Calculated properties

Task: estimate the r2SCAN result for scandium carbodiimide [R-3c] (T = 300 K).
Answer: isochoric heat capacity per unit volume 1.96 MJ/(m³ K)

Q: What does r2SCAN give for PdBF5 [P4/n] (T = 300 K)?
A: The isochoric heat capacity per unit volume is 2.43 MJ/(m³ K).

Q: What does r2SCAN+U give for SrCo3C4O12 [R3] (T = 300 K)?
A: The isochoric heat capacity per unit volume is 2.46 MJ/(m³ K).

Q: What does r2SCAN give for MoIn6O12 [R-3] (T = 300 K)?
A: The isochoric heat capacity per unit volume is 2.66 MJ/(m³ K) and the size of cubic forces relative to harmonic forces in per cent for classical thermal motion is 16.